{"compound": "europium boride EuB6", "space_group": "Pm-3m", "method": "revPBE+D3", "magnetic moment [μB per formula unit]": 6.82}